r2SCAN and r2SCAN+rVV10 run on InGaS₃ (Cmc2₁) (remark: signs depend on the cell's orientation) finished: electronic contribution to the electro-optic coefficient r23 = -0.99 pm/V, electronic contribution to the electro-optic coefficient r33 = 0.50 pm/V, electronic contribution to the electro-optic coefficient r13 = -0.49 pm/V, electronic contribution to the electro-optic coefficient r42 = -0.78 pm/V, electronic contribution to the electro-optic coefficient r51 = -0.48 pm/V
r²SCAN run on Mg4P6ON12 (I-43m) (remark: signs depend on the cell's orientation) finished: electronic contribution to the electro-optic coefficient r41 = -0.80 pm/V
r²SCAN run on ferroelectric LiNbO₃ (remark: signs depend on the cell's orientation) finished: electronic contribution to the electro-optic coefficient r33 = 4.18 pm/V, electronic contribution to the electro-optic coefficient r51 = 1.14 pm/V, electronic contribution to the electro-optic coefficient r13 = 1.08 pm/V, electronic contribution to the electro-optic coefficient r22 = 0.12 pm/V
r²SCAN run on keatite (SiO₂) (remark: signs depend on the cell's orientation) finished: electronic contribution to the electro-optic coefficient r41 = 0.00 pm/V
r²SCAN run on ZnGaAsS (R3m) (remark: signs depend on the cell's orientation) finished: electronic contribution to the electro-optic coefficient r33 = 2.92 pm/V, electronic contribution to the electro-optic coefficient r22 = -1.61 pm/V, electronic contribution to the electro-optic coefficient r51 = -0.93 pm/V, electronic contribution to the electro-optic coefficient r13 = -0.85 pm/V
r2SCAN and r2SCAN+U run on Ca₂W₃O₈ (Cm) (remark: signs depend on the cell's orientation) finished: electronic contribution to the electro-optic coefficient r53 = 1.95 pm/V, electronic contribution to the electro-optic coefficient r31 = 1.20 pm/V, electronic contribution to the electro-optic coefficient r33 = -0.25 pm/V, electronic contribution to the electro-optic coefficient r51 = -0.98 pm/V, electronic contribution to the electro-optic coefficient r42 = -1.30 pm/V, electronic contribution to the electro-optic coefficient r11 = 0.23 pm/V
r²SCAN run on Pb₄ZrTi₃O₁₂ (I4mm) (remark: signs depend on the cell's orientation) finished: electronic contribution to the electro-optic coefficient r51 = -1.82 pm/V, electronic contribution to the electro-optic coefficient r13 = -1.73 pm/V, electronic contribution to the electro-optic coefficient r33 = 0.07 pm/V